r2SCAN+rVV10 run on RbSc₇Ta₂B₁₆O₂ [No. 166] finished: unit cell volume (hexagonal axes, Z = 3) = 866.9 Å³
SevenNet-l3i5 (machine-learned potential) run on AgInO2 [P4/mmm] finished: volume of the unit cell (4 atoms) = 102.2 Å³
PBEsol run on BaLa₂Se₃ [No. 164] finished: cell volume V (Z = 1) = 176.4 Å³, volume per atom = 29.40 Å³
PBE+D3(BJ) run on NbMo₂ReS₈ [No. 187] finished: unit cell volume = 210.9 Å³, number of formula units Z = 1, volume per atom = 17.58 Å³
MACE-MPA-0 (machine-learned potential) run on TaN [No. 194] finished: unit cell volume (4 atoms) = 43.08 Å³, volume per atom = 10.77 Å³
PET-OMat-S (machine-learned potential) run on Lu₂FeGaC [No. 123] finished: volume of the conventional unit cell (Z = 1) = 84.20 Å³, volume per atom = 16.84 Å³
r2SCAN+rVV10 run on Sn₃Sb₆Te₁₁Se [No. 8] finished: unit-cell volume = 1356 Å³, number of formula units Z = 2, volume per atom = 32.29 Å³
MACE-MPA-0 (machine-learned potential) run on Zr₃O [No. 167] finished: cell volume (hexagonal axes) = 444.2 Å³, number of atoms in the cell = 24
r2SCAN+SOC run on LaRhP [No. 109] finished: unit cell volume = 246.6 Å³, number of formula units Z = 4, volume per atom = 20.55 Å³
MACE-MPA-0 (machine-learned potential) run on A-type Eu₂O₃ [No. 164] finished: unit-cell volume = 75.24 Å³, number of atoms in the cell = 5, volume per atom = 15.05 Å³
HSE06 run on Cu₂HgSiS₂Se₂ [No. 42] finished: unit cell volume = 676.2 Å³, number of formula units Z = 4
r2SCAN+rVV10 run on Ti₂RuB₂ [No. 127] finished: unit cell volume = 108.2 Å³, number of formula units Z = 2